Simulation summary

[r²SCAN] PuPdIn in P63/mmc, no. 194: sizes of spin moments (with spin-orbit coupling, Pu) = 4.84 μB
[r2SCAN+rVV10] RbTlSb in C2/m, no. 12: field gradient Vzz (Sb) = 29.2 ×10²¹ V/m², field gradient's asymmetry (Sb) = 0.50, quadrupole coupling size (Sb) = 383 MHz, highest NQR line (Sb) = 110 MHz
[r²SCAN] Hf5TaPd8 in P4/mmm, no. 123: largest atomic moment = 0.66 μB, magnetisation = 0.00 T, size of the spin polarisation at Fermi level = 0.00 %, lead of parallel spins over the best other order = -34 meV per magnetic atom
[r2SCAN+rVV10] PtP2O6F2 in P-3, no. 147: cohesive energy with spin-orbit coupling = 4.88 eV/atom
[r2SCAN+rVV10] Nb(110) on HfO2(001) (baddeleyite structure) (remark: this method failed a lab check: a work of adhesion's change between two substrates): work of separation = 2.32 J/m², work of adhesion (at most twice the metal's surface energy) = 2.32 J/m², contact angle = 94 degrees
[r²SCAN] Sc12Cu5Bi in Immm: formation energy = -0.24 eV/atom
[r²SCAN] Mg(BF4)F in C2/c, no. 15, (100) slab, outermost layer F, subsurface MgBF3, from the bulk band edges: surface electron affinity = 1.35 eV
[r2SCAN+rVV10 shifted to the HSE06 gap] LiTlCl4 in P-42c: refractive index at 589 nm (across c) = 1.89, refractive index at 589 nm (along c) = 1.90
[r2SCAN+rVV10] NbNi2TeSe2 in P21/m, no. 11: exfoliation energy = 20.1 meV/Å², exfoliation energy = 64 meV/atom, exfoliation energy from a better stacking = 22.6 meV/Å², layer states at Fermi level = 0.45 per eV per atom, layer work function = 4.99 eV
[PET-OMat-S (machine-learned potential)] Y3ScAu4 in P4/mmm: lowest optical phonon at the zone centre (negative if imaginary) = 34.87 cm⁻¹
[HSE06 with spin–orbit coupling] L11 silver antimony ditelluride, holes: Seebeck coefficient at 600 K (doping 1e+18 per cm³) = 27 μV/K, Seebeck coefficient at 600 K (doping 1e+19 per cm³) = 29 μV/K, Seebeck coefficient at 600 K (doping 1e+20 per cm³) = 43 μV/K, Seebeck coefficient at 600 K (doping 1e+21 per cm³) = 71 μV/K
[r²SCAN] Zr2Fe2GeSiC in Cm, no. 8: plasma frequency = 2.36 eV, rms Fermi velocity = 3.29 ×10⁵ m/s, resistivity times mean free path = 30.9 ×10⁻¹⁶ Ω m², lowest plasma frequency = 2.12 eV, highest plasma frequency = 2.52 eV, resistivity times mean free path along best axis = 27.8 ×10⁻¹⁶ Ω m²
[r2SCAN+rVV10] Zr2At3Cl3 in Amm2, no. 38: electron density of states mass = 3.5 m_e, effective density of conduction states at 300 K = 1.6e+20 per cm³, distance to the next conduction band = 0.18 eV, hole mass = 0.27 m_e, hole density of states mass = 2.2 m_e, effective density of valence states at 300 K = 8.3e+19 per cm³
[r2SCAN with spin–orbit coupling] BiTeSe in C2/m, no. 12, holes (remark: The undoped crystal's own electrons and holes change the coefficient by 10 μV/K or more up to 10¹⁹ per cm³ at 300 K, up to 10²⁰ at 600 K and up to 10²⁰ at 900 K, and the second set's often at heavier doping and lower temperature too. Those values, of which some even have their sign reversed, hang on the gap, and on giving electrons and holes the same relaxation time. r2SCAN usually makes a gap too narrow. HSE06 gives these bands a gap of 0.04 eV): Seebeck coefficient at 600 K (doping 1e+18 per cm³) = 35 μV/K, Seebeck coefficient at 600 K (doping 1e+19 per cm³) = 88 μV/K, Seebeck coefficient at 600 K (doping 1e+20 per cm³) = 222 μV/K, Seebeck coefficient at 600 K (doping 1e+21 per cm³) = 99 μV/K
[r²SCAN] CoNi2Ir3 in C2/m, no. 12: quadrupole coupling size (Ni) = 2.99 MHz, highest NQR line (Ni) = 1.69 MHz
[r2SCAN with HSE06 band edges] sodium lutetium sulfide in R-3m, no. 166, H at an interstitial site (H_i), in the growth regime where the defect forms most readily: formation energy with Fermi level at valence band top (charge +1) = 0.14 eV, formation energy with Fermi level at valence band top (charge -1) = 4.28 eV